Q: What does r2SCAN give for V4ZnC2P [P-6m2]?
A: The formation energy from the elements is -0.61 eV per atom.

In the lab, V2O5 (Pmmn) shows a formation enthalpy of -2.2969 eV/atom (298 K).
Task: estimate the r2SCAN+U result for V2O5 (vanadium pentoxide) [P4_2/m].
Answer: formation energy from the elements -2.22 eV per atom

When YC2 (I4/mmm) is measured, the formation enthalpy is -113 kJ/mol (tetragonal, 298 K).
Q: What does PET-OMAD-S (machine-learned potential) give for tetragonal yttrium dicarbide [I4/mmm]?
A: The formation energy from the elements is -0.23 eV per atom.

Task: estimate the r2SCAN result for YMn2Ga2 [I4/mmm].
Answer: formation energy from the elements -0.49 eV per atom